First-principles data

[hybrid DFT (HSE06)] orthorhombic Bi2InO7Ta (space group Imma): cell volume V = 602.8 Å³, number of formula units Z = 4, volume per atom = 13.70 Å³
[PET-OMat-S (machine-learned potential)] cubic GaPbV6 (space group Pm-3): cell volume V (8 atoms) = 118.8 Å³
[DFT-LDA] tetragonal N8Sc7Y (space group P4/mmm): cell volume V = 181.0 Å³, number of formula units Z = 1, volume per atom = 11.31 Å³
[vdW-DF3-opt2] orthorhombic CsNb2Te4 (space group Pmm2): cell volume V (Z = 1) = 231.8 Å³
[vdW-DF3-opt1] orthorhombic B2NiY (space group Amm2): cell volume V = 106.7 Å³, number of atoms in the cell = 8
[DFT (r2SCAN)] La2Pt3ZnGe4 (space group P-4m2): cell volume V = 194.8 Å³, number of atoms in the cell = 10
[r2SCAN+D4] cubic triiron aluminide (space group Fm-3m): cell volume V = 191.8 Å³, number of atoms in the cell = 16
[DFT (r2SCAN)] monoclinic Au2O4Zn (space group P21/c): cell volume V = 172.2 Å³, number of atoms in the cell = 14
[CHGNet 0.3.0 (machine-learned potential)] cubic GeTa (space group F-43m): cell volume V (Z = 4) = 207.4 Å³
[DFT (PBEsol)] MoSi2-type AlAu2 (space group I4/mmm): cell volume V (Z = 2) = 97.76 Å³
[r2SCAN+D4] NH4At (space group P-43m): cell volume V (6 atoms) = 85.41 Å³
[r2SCAN+D4] orthorhombic GeTe4Zr (space group Cmc21): cell volume V = 729.4 Å³, number of atoms in the cell = 24